Computed values

compound, symmetry, functional, result
Sr₄MoO₆, "C2/c, no. 15", r²SCAN+U, hull distance 27 meV per atom; density ρ 5.39 g/cm3
BaSr₂Pd₂, "Cmc2₁, no. 36", r²SCAN+rVV10, hull distance 36 meV per atom; E_coh 3.47 eV atom⁻¹; density ρ 5.18 g/cm3
CsVOBr₄, "C2, no. 5", r²SCAN+rVV10, hull distance 30 meV per atom; E_coh 3.60 eV atom⁻¹; density ρ 4.12 g/cm3
Li₂Sc(HPO₄)(PO₄), "P2₁, no. 4", r²SCAN, hull distance 0.0 meV per atom; E_coh 5.44 eV atom⁻¹; density ρ 2.80 g/cm3
Fr₆Cl₅, "C2/m, no. 12", r²SCAN+rVV10, hull distance 63 meV per atom; density ρ 4.69 g/cm3; formation energy E_f calculated with spin–orbit coupling (SOC) -1.999 eV atom⁻¹
BaSrGaGeN, "P2₁/m, no. 11", r²SCAN+rVV10, hull distance 19 meV per atom; E_coh 4.01 eV atom⁻¹; density ρ 5.12 g/cm3
Tl₂USnS₄, "P2/m, no. 10", r²SCAN+rVV10, hull distance 26 meV per atom; E_coh 4.28 eV atom⁻¹; density ρ 6.93 g/cm3
RbKCeBr₆, "P-31c, no. 163", r²SCAN+rVV10, hull distance 48 meV per atom; E_coh 3.53 eV atom⁻¹; density ρ 3.41 g/cm3
CrThS3, Pnma, r²SCAN, hull distance 0.0 meV per atom; E_coh 5.41 eV atom⁻¹; density ρ 6.07 g/cm3; formation energy E_f calculated with spin–orbit coupling (SOC) -1.752 eV atom⁻¹
KGd₂CuSe₄, "Cmcm, no. 63", r²SCAN+rVV10, hull distance 0.0 meV per atom; E_coh 4.80 eV atom⁻¹; density ρ 5.92 g/cm3
ordered LiBr₀.₅Cl₀.₅, "P-4m2, no. 115", r²SCAN, hull distance 10 meV per atom; E_coh 3.34 eV atom⁻¹; density ρ 2.37 g/cm3
KRaAs, "Pnma, no. 62", r²SCAN+rVV10, hull distance 0.0 meV per atom; E_coh 2.78 eV atom⁻¹; density ρ 4.50 g/cm3; formation energy E_f calculated with spin–orbit coupling (SOC) -0.894 eV atom⁻¹
PdS₆Br₂, "P-1, no. 2", r²SCAN+rVV10, hull distance 10 meV per atom; E_coh 3.01 eV atom⁻¹; density ρ 3.58 g/cm3
HgPdP₂O₇, "C2/c, no. 15", r²SCAN, hull distance 0.0 meV per atom; E_coh 4.52 eV atom⁻¹; density ρ 5.22 g/cm3; formation energy E_f calculated with spin–orbit coupling (SOC) -1.676 eV atom⁻¹
Hg₃In₄I₄, "P-1, no. 2", r²SCAN+rVV10, hull distance 45 meV per atom; E_coh 2.03 eV atom⁻¹; density ρ 6.96 g/cm3; formation energy E_f calculated with spin–orbit coupling (SOC) -0.310 eV atom⁻¹
C₃H₄Cl₂CuN₂S, "P2₁/c, no. 14", r²SCAN+rVV10, hull distance 258 meV per atom; E_coh 4.18 eV atom⁻¹; density ρ 2.40 g/cm3